Calculated properties

Bi$_2$CaSr$_2$ in P$\bar{3}$m1, holes by r²SCAN+SOC (remark: The undoped crystal's own electrons and holes change the coefficient by 10 μV/K or more up to 10¹⁸ per cm³ at 600 K and up to 10¹⁹ at 900 K, and the second set's often at heavier doping and lower temperature too. Those values hang on the gap, and on giving electrons and holes the same relaxation time. r2SCAN usually makes a gap too narrow. HSE06 gives these bands a gap of 0.32 eV) => peak relaxation-time-normalized power factor at 300 K 4.5 ×10¹⁰ W/(m K² s), peak relaxation-time-normalized power factor at 600 K 12 ×10¹⁰ W/(m K² s), peak relaxation-time-normalized power factor at 900 K 19 ×10¹⁰ W/(m K² s)
BaO$_4$Ru in I4$_1$/amd, on the lattice of CaRuO4 by PBEsol+DMFT => max. long-lived d moment (PM state) 1.215 μB, max. d-shell μ$_{inst}$ 1.917 μB
Al in Fm-3m by DFT-r2SCAN => room-temperature resistivity 2.2 uOhm cm [expt.: resistivity = 2.6 μΩ cm (293 K)]
In$_4$PtY$_5$ in P4/mmm by DFT-r2SCAN => total spin mag. moment incl. SO coupling 0.12 μB per formula unit
Cu$_2$Se$_5$Te$_2$ in C2/m by r²SCAN+rVV10 => density of electronic states at ε$_F$ 0.19 per eV per atom
rutile tin(IV) oxide in P4$_2$/mnm, Au on the Sn site by DFT-HSE06 (remark: further charges may be stable) => transition level ε(1+/0) measured from the VBM 1.82 eV, transition level ε(1+/0) measured down from the CBM 1.02 eV, transition level ε(0/1-) measured from the VBM 2.49 eV, transition level ε(0/1-) measured down from the CBM 0.35 eV
Bi$_2$GeO$_5$(100) with an InGa$_3$N$_4$(010) [wurtzite (11-20)] overlayer by r²SCAN+rVV10 with HSE06 band edges => valence band offset of InGa$_3$N$_4$ with respect to Bi$_2$GeO$_5$ 1.21 eV, conduction band offset of InGa$_3$N$_4$ with respect to Bi$_2$GeO$_5$ -0.131 eV
AlIn$_2$N$_3$ in Cmc2$_1$ by DFT-r2SCAN => 11 component of the elastic stiffness tensor in Voigt notation 280 GPa, 12 component of the elastic stiffness tensor in Voigt notation 122 GPa, 13 component of the elastic stiffness tensor in Voigt notation 97.5 GPa, 22 component of the elastic stiffness tensor in Voigt notation 273 GPa, 23 component of the elastic stiffness tensor in Voigt notation 99.3 GPa, 33 component of the elastic stiffness tensor in Voigt notation 275 GPa
Ba$_2$CuTe$_3$ in Cmcm by DFT-r2SCAN => cell volume per atom 37.7 Å³ per atom
Ag$_2$Al$_{10}$La in Fmmm by DFT-r2SCAN => principal component of the electric field gradient at the lanthanum site 1.11 ×10²¹ V/m², asymmetry parameter of the electric field gradient at La 0.93, abs(C$_Q$) for La 5.53 MHz, highest-frequency La NQR line 1.07 MHz, principal component of the electric field gradient at the silver site -3.78 ×10²¹ V/m², asymmetry parameter of the electric field gradient at Ag 0.39
columbite-type MgV2O6 in Pbcn, Al on Mg's site by r²SCAN with HSE06 band edges (remark: further charges may be stable) => transition level ε(1+/0) measured from the VBM 2.88 eV, transition level ε(1+/0) measured down from the CBM 0.68 eV
Al$_{0.78}$Y$_{0.22}$O$_{1.5}$ glass by r²SCAN+rVV10 (remark: a learned potential made the glass) => density ρ 3.611 g/cm³, Young's modulus 128.782 GPa, average cation coordination number 4.879, average bond length 1.941 Å, ΔE$_{form}$ -3.364 eV/atom
Re(10$\bar{1}$0)/GaBO$_3$(10$\bar{1}$4) stack by r²SCAN+rVV10 => d$_{min}$ (film–substrate) 2.11 Å, dipole-induced potential shift at the interface -0.150 eV
ReTe$_2$ (rhenium ditelluride) in P$\bar{1}$ by r²SCAN+SOC (remark: The undoped crystal's own electrons and holes change the coefficient by 10 μV/K or more up to 10¹⁹ per cm³ at 600 K and up to 10²⁰ at 900 K, and the second set's often at heavier doping and lower temperature too. Those values hang on the gap, and on giving electrons and holes the same relaxation time. r2SCAN usually makes a gap too narrow. HSE06 gives these bands a gap of 0.81 eV) => intrinsic conductivity per relaxation time σ/τ at 300 K along the least conductive axis 0.00017 ×10¹⁸ per Ω m s, intrinsic conductivity per relaxation time σ/τ at 600 K along the least conductive axis 0.063 ×10¹⁸ per Ω m s, intrinsic conductivity per relaxation time σ/τ at 900 K along the least conductive axis 0.54 ×10¹⁸ per Ω m s
S$_2$Sb$_2$Te in C2/m by r²SCAN+rVV10 => hole mass along the b-axis 0.28 m0, effective mass of holes in the c direction 3.3 m0, hole effective mass perpendicular to the bc plane 20 m0
Mg3Pd4Bi in R-3m by DFT-r2SCAN => imaginary part of the dielectric constant due to interband transitions at 0.5 eV 73, imaginary part of the dielectric constant due to interband transitions at 0.75 eV 46, imaginary part of the dielectric constant due to interband transitions at 1 eV 37, imaginary part of the dielectric constant due to interband transitions at 1.25 eV 27, imaginary part of the dielectric constant due to interband transitions at 1.5 eV 22, imaginary part of the dielectric constant due to interband transitions at 2 eV 10
BaVS$_3$ (barium vanadium trisulfide), (110) film, about 11 Å thick, with Te for the outermost S by DFT-PBEsol => electronic DOS in a window of about ±0.2 eV centered on the Fermi energy 0.602 states/eV per atom, electron spin polarization in an energy window around E$_F$ 71.89 %, maximum local spin moment 0.507 μB
As$_3$MnRh$_4$Sr$_2$ in P$\bar{4}$m2 by DFT-r2SCAN => resistivity–mean free path product along the worst axis 96.9 ×10⁻¹⁶ Ω m²
OScZr$_3$ in Pm$\bar{3}$m, interstitial N by DFT-r2SCAN => interstitial nitrogen binding energy 3.78 eV, effective volume of one added nitrogen atom 4.3 Å3, ΔM$_{tot}$ of the cell on adding one N atom 0.00 μB
AgPtSc$_2$ in P4/mmm by DFT-r2SCAN => bare intraband plasma frequency ħω_p 5.95 eV, lowest of the three principal unscreened plasma energies 5.77 eV, lowest plasmon energy 11.64 eV, LSPR quality factor −ε′/ε″ (λ = 633 nm) 0.67, total solar absorptance of an opaque surface 39 %, luminous transmittance T$_{lum}$ for a 10 nm thin film 57 %
YAl2O3N in Cmcm by DFT-r2SCAN => B$_0$ 225 GPa
CoSi$_3$Y$_2$ in Fmmm by DFT-r2SCAN => principal component of the electric field gradient at the cobalt site 3.31 ×10²¹ V/m², asymmetry parameter of the electric field gradient at Co 0.47, abs(C$_Q$) for Co 33.6 MHz, highest-frequency Co NQR line 7.04 MHz
O$_{30}$UW$_9$ in Pmma by DFT-HSE06 => formation enthalpy -2.20 eV/atom
FePS in P2$_1$/c, Br on the S site by r²SCAN with HSE06 band edges => transition level ε(1+/0) measured from the VBM 0.78 eV, transition level ε(1+/0) measured down from the CBM 0.42 eV
AuInTe$_2$ in Pbcn by r²SCAN+rVV10 => in-plane effective electron mass m*$_e$,∥ 0.33 m0, m$_e$* (DOS) 0.63 m0, effective conduction band density of states (300 K) 1.3e+19 cm^-3, energy separation to the next conduction band 0.09 eV, hole eff. mass 0.54 m0, intralayer hole effective mass 0.42 m0
Rb2Ag2SeTe in P-6m2, -3% biaxial strain in the (10-10) plane, other dimensions held by vdW-DF3-opt2 => lowest q = 0 optical phonon frequency ν$_{opt}$ (minus sign if imaginary) 42.45 cm⁻¹
Ba2LuHfHO5 in Cmcm by DFT-r2SCAN => formation enthalpy -3.16 eV/atom
CdPb$_3$Se$_4$ in P4/mmm, -1.5% uniaxial strain along [110] by DFT-PBEsol => cell volume per atom 26.7 Å³ per atom
F$_{13}$RbSb$_4$ in I4/m, electrons by HSE06+SOC => thermopower S with 1e+18 carriers/cm³ at 600 K -699 μV/K, thermopower S with 1e+19 carriers/cm³ at 600 K -500 μV/K, thermopower S with 1e+20 carriers/cm³ at 600 K -304 μV/K, thermopower S with 1e+21 carriers/cm³ at 600 K -119 μV/K
CaOSe$_2$V in C2/m by DFT-r2SCAN => calculated energy gap 0.00 eV
Lu$_3$S$_2$ in R$\bar{3}$m by DFT-r2SCAN => formation enthalpy -1.72 eV/atom
Ir$_4$LaY in F$\bar{4}$3m by DFT-r2SCAN => modulus of rigidity 76.0 GPa, Young's modulus 202 GPa, Poisson's ratio 0.33, density ρ 14.9 g/cm³, inverse volume compressibility 198 GPa, universal anisotropy index (5G_V/G$_R$ + K$_V$/K$_R$ − 6) 0.23